Calculated properties

Q: What does rev-vdW-DF2 give for triclinic FeGe2F6 in P-1?
A: The volume of the conventional unit cell (Z = 1) is 141.9 Å³.